{"compound": "weberite Na2NiInF7", "method": "r²SCAN+U", "Ni 3d orbital occupancy per atom": 8.1, "mean energy of the filled nickel 3d states measured from the valence band edge [eV]": -1.43, "In 5s orbital occupancy per atom": 0.4, "mean energy of the filled indium 5s states measured from the valence band edge [eV]": -5.31, "In 5p orbital occupancy per atom": 0.5, "mean energy of the filled indium 5p states measured from the valence band edge [eV]": -3.71}
{"compound": "HfZr2Ir", "space_group": "I-42m", "method": "DFT-r2SCAN", "ρ × λ (worst axis) [×10⁻¹⁶ Ω m²]": 26.8, "spin polarization of the current [%]": 2}
{"compound": "beta-Ca2SiO4", "space_group": "P21/c", "method": "r²SCAN shifted to the HSE06 gap", "long-wavelength index of refraction": 1.73, "high-frequency relative permittivity": 2.99, "refractive index at 589 nm": 1.75, "long-wavelength Δn": 0.019, "birefringence (λ = 589 nm)": 0.020, "V-number": 60, "experiment": "refractive index = 1.715 (β (larnite), at 589 nm), size of the birefringence = 0.023 (larnite, at 589 nm)"}
{"compound": "Y4As2PTe", "space_group": "P2/m", "method": "r²SCAN+rVV10", "total DOS at the Fermi energy calculated with SOC [per eV per atom]": 0.21}
{"compound": "W3NbC4", "space_group": "Cmm2", "method": "DFT-PBEsol", "formation energy from the elements [eV atom⁻¹]": -0.23}
{"compound": "Sc3Ir5B2", "space_group": "P4/mbm", "method": "DFT-r2SCAN", "boron electric field gradient (Vzz) [×10²¹ V/m²]": 0.27, "magnitude of the B quadrupole coupling constant [MHz]": 0.266}
{"compound": "Ca2Pt2Ge3", "space_group": "Cmcm", "method": "DFT-r2SCAN", "reflectance (λ = 450 nm) [%]": 46, "reflectance (λ = 550 nm) [%]": 46, "reflectance (λ = 633 nm) [%]": 44, "reflectance (λ = 650 nm) [%]": 44}
{"compound": "Mg8In", "space_group": "I4/mmm", "method": "DFT-r2SCAN", "Fermi-level DOS projected onto In 5s orbitals (per eV per In atom)": 0.043, "Fermi-level DOS projected onto In 5p orbitals (per eV per In atom)": 0.45}
{"compound": "hexagonal CaIn2P2(0001) on tetragonal TlInTe2(110)", "method": "r²SCAN+rVV10", "work of separation [J/m2]": 0.705, "smallest cross-interface atomic separation [Å]": 2.92, "interface dipole [eV]": 0.471}
{"compound": "LaPdCuZn", "space_group": "R3m", "method": "DFT-PBEsol", "lowest optical-branch frequency at the BZ center (negative for an imaginary mode) [cm-1]": 86.83}
{"compound": "PtCu3", "space_group": "Pm-3m", "system": "+3% uniaxial strain along [110], other dimensions held", "method": "DFT-r2SCAN", "density of states N(E) averaged over approximately EF ± 0.2 eV [states/eV per atom]": 0.409, "E_strained − E_unstrained [meV per atom]": 8.944, "uniaxial stress σ (positive in tension) [GPa]": 7.402}
{"compound": "Ta2V", "space_group": "P4/mmm", "method": "DFT-PBEsol", "volume [Å3/atom]": 16.1}
{"compound": "K2NdYS4", "space_group": "P2/m", "method": "r²SCAN+rVV10 shifted to the HSE06 gap", "remark": "4f levels left out", "E_onset (direct absorption, α = 1/μm) [eV]": 3.66, "calculated absorption onset energy minus bandgap [eV]": 0.50, "E_onset (direct absorption, α = 10/μm) [eV]": 3.84, "direct contribution to the absorption coefficient at 589 nm [per μm]": 0.00, "ideal solar cell efficiency for a 0.5 μm thick absorber with direct absorption only [%]": 0.9}
{"compound": "chalcopyrite AgGaTe2", "system": "fluorine on the tellurium site, in the growth that favours it most", "method": "r²SCAN+rVV10 with HSE06 band edges", "defect formation enthalpy with the Fermi energy at midgap [eV]": 2.01}
{"compound": "K2MnCl4F2", "space_group": "C2/m", "method": "r²SCAN+U", "E_hull [meV per atom]": 21, "D_calc [g/cm³]": 2.53}
{"compound": "CeAg2TeO6", "space_group": "R-3", "method": "DFT-r2SCAN", "E_hull [meV per atom]": 2, "E_coh [eV atom⁻¹]": 4.49, "D_calc [g/cm³]": 7.21, "ΔEf with SOC [eV atom⁻¹]": -1.582}
{"compound": "Y4Ir2Ga", "space_group": "R-3m", "method": "DFT-r2SCAN", "total DOS at the Fermi energy calculated with SOC [per eV per atom]": 0.53}
{"compound": "BaTa4S6", "space_group": "P4/mmm", "method": "DFT-HSE06", "density of states N(E) averaged over approximately EF ± 0.4 eV [states/eV per atom]": 0.189}
{"compound": "Li2WO4-I", "method": "vdW-DF-cx", "unit-cell edge length a [Å]": 14.454, "unit cell dimension c [Å]": 9.656, "experiment": "a = 14.361, c = 9.602 Å (phenakite type, single crystal, X-ray diffraction)"}
{"compound": "cubic CaS(100) deposited on tetragonal HfO2(001)", "method": "r²SCAN+rVV10 with HSE06 band edges", "valence band discontinuity ΔEv (positive if higher in CaS) [eV]": 3.21, "conduction band discontinuity ΔEc (positive if higher in CaS) [eV]": 0.296}
{"compound": "Re2O5(SO4)2", "space_group": "Pba2", "method": "r²SCAN+rVV10", "average on-site IFC (Re) [N/m]": 1017, "average on-site IFC (S) [N/m]": 1197, "average on-site IFC (O) [N/m]": 368}
{"compound": "CsFeScF6", "space_group": "C2", "method": "r²SCAN+U", "m*_DOS (electrons) [m0]": 14, "effective density of states at the conduction band edge at 300 K [cm^-3]": 1.3e+21, "splitting between the lowest CB and the next like-spin CB [eV]": 0.15, "exchange splitting between the conduction band minima of the two spin channels [eV]": 0.07, "density of states effective mass of holes [m0]": 31, "Nv at 300 K [cm^-3]": 4.4e+21}
{"compound": "Mo2W7", "space_group": "P-3m1", "system": "on the lattice of Ti2W7", "method": "DFT-r2SCAN", "density of states N(E) averaged over approximately EF ± 0.2 eV [states/eV per atom]": 0.436}
{"compound": "Sr2Pt4Sn3Bi", "space_group": "P-4m2", "method": "DFT-r2SCAN", "Fermi-level DOS projected onto Sr 4d orbitals (per eV per Sr atom)": 0.40, "Fermi-level DOS projected onto Pt 5d orbitals (per eV per Pt atom)": 0.29, "Fermi-level DOS projected onto Sn 5s orbitals (per eV per Sn atom)": 0.069, "Fermi-level DOS projected onto Sn 5p orbitals (per eV per Sn atom)": 0.53, "Fermi-level DOS projected onto Bi 6s orbitals (per eV per Bi atom)": 0.059, "Fermi-level DOS projected onto Bi 6p orbitals (per eV per Bi atom)": 0.30}